First-principles data

YAgO2(01-12) surface (#166), against: InP by HSE06, as a correction to r2SCAN => surface HSE06 ionisation potential (IP) 5.98 eV, E_vac − E_C (HSE06) 2.15 eV
NaCl-type MgSe(100) surface by HSE06, as a correction to r2SCAN+rVV10 => surface HSE06 ionisation potential (IP) 5.66 eV, electron affinity χ of the lowest-energy surface calculated with HSE06 2.89 eV